Computed values

We ran vdW-DF-cx on monoclinic GaCuO2 (#12) and found that its theoretical E_g is 0.8 eV. Measurements on GaCuO2 (delafossite) find an optical gap of 3.6 eV (direct absorption edge).

We ran HSE06 on LaO (I-43m) and found that its theoretical E_g is 0.0 eV. When LaO (NaCl type, Fm-3m) is measured, the band gap is 0 eV (metallic, no gap).

We ran GW (G₀W₀@HSE06) on Ag3GeF7 (R3m) (+1.5% uniaxial strain along [11-20]) and found that its theoretical E_g is 3.9 eV.

We ran HSE06 on orthorhombic AgGaSn (#69) and found that its theoretical E_g is 0.0 eV.